Calculated properties

DFT (r2SCAN) predicts that Y2WRu5B2 [P4/mbm] has a volume of the conventional unit cell of 284.0 Å³ and a number of atoms in the cell of 20.
r2SCAN+D3(BJ) gives AlB3N2P2 [P21/m] a volume of the unit cell (16 atoms) of 211.2 Å³ and a volume per atom of 13.20 Å³.
DFT (r2SCAN) predicts that GaSb [R-3m] has a conventional cell volume (hexagonal axes, Z = 6) of 348.9 Å³ and a volume per atom of 29.07 Å³.
rev-vdW-DF2 gives Cu3Pt [Pm-3m] a volume of the unit cell (Z = 1) of 50.87 Å³.
PET-OMat-S (machine-learned potential) predicts that Ga2AlAs2Sb [Cm] has a conventional cell volume of 308.3 Å³ and a number of formula units Z of 2.
PET-OMat-S (machine-learned potential) gives Fe2Co [Cmcm] a conventional cell volume (12 atoms) of 137.8 Å³ and a volume per atom of 11.49 Å³.
DFT-PBE gives V2FeB6 [R-3m] a cell volume (hexagonal axes, Z = 6) of 421.2 Å³.
r2SCAN+rVV10 gives Co8Pt [Cmcm] a unit cell volume (Z = 4) of 401.0 Å³.
rigid-ion Morse (force field) predicts that rhombohedral BaTiO3 (remark: doubtful) has a unit-cell volume (hexagonal axes) of 192.4 Å³ and a number of formula units Z of 3.
DFT (LDA) gives Sm2O3 [C2/m] a unit cell volume (30 atoms) of 427.8 Å³.
HSE06+D3 gives NiSnSi2As4 [I-42m] a volume of the conventional unit cell of 335.7 Å³ and a number of formula units Z of 2.
DFT-PBEsol predicts that CsCl-type ThP has a volume of the conventional unit cell (2 atoms) of 43.15 Å³.
DFT (r2SCAN) gives Pt5CuP [P4/mmm] a unit cell volume (7 atoms) of 104.0 Å³.
DFT (r2SCAN) gives InGaSe2 [Imma] a unit cell volume (32 atoms) of 740.8 Å³.
DFT (r2SCAN) predicts that BeAlBO4 [R3] has a unit cell volume (hexagonal axes) of 1080 Å³, a number of atoms in the cell of 126 and a volume per atom of 8.570 Å³.
DFT (LDA) predicts that SnO [Pmn21] has a cell volume (Z = 2) of 69.31 Å³ and a volume per atom of 17.33 Å³.
DFT-PBEsol gives A15 V3Sb [Pm-3n] a volume of the conventional unit cell (Z = 2) of 115.8 Å³ and a volume per atom of 14.47 Å³.
SevenNet-l3i5 (machine-learned potential) predicts that Na4TaNb3Se6Te2 [Cm] has a volume of the unit cell (32 atoms) of 708.8 Å³.
DFT-PBEsol predicts that V6IrAu [Pm-3] has a unit-cell volume (8 atoms) of 108.2 Å³.
DFT (r2SCAN) predicts that Hf5ZrN5 [C2/m] has a unit-cell volume of 279.4 Å³ and a number of atoms in the cell of 22.
DFT-PBE predicts that ScCo6Ge6 [P6/mmm] has a unit-cell volume of 171.7 Å³ and a number of atoms in the cell of 13.
DFT (r2SCAN) predicts that HfTaCN [R-3m] has a conventional cell volume (hexagonal axes) of 274.1 Å³ and a number of atoms in the cell of 24.
optB86b-vdW predicts that PdAu2In [Fm-3m] has a cell volume of 281.5 Å³ and a number of atoms in the cell of 16.
DFT (r2SCAN) gives VMnIr2 [P4/mmm] a unit-cell volume (Z = 1) of 54.32 Å³ and a volume per atom of 13.58 Å³.